First-principles data

r2SCAN gives the AgCu7Ir8Re8S32 (001) surface (space group I-42m) (remark: may be polar) a surface energy γ of 0.9 J/m2.